Calculated properties

[r2SCAN+U shifted to the HSE06 gap] Mn(SO4)Cl (C2/c, #15): refractive index at 589 nm (at 24° from a) = 1.74, refractive index at 589 nm (along b) = 2.11, refractive index at 589 nm (at 51° from c) = 2.24
[r2SCAN] melt-quenched amorphous AlN, interstitial K atom (K_i), avg. over sites (remark: the same calculation in HSE06 failed its lab check in oxides; a learned potential made the glass): transition level above valence band (+1/0) = 2.29 eV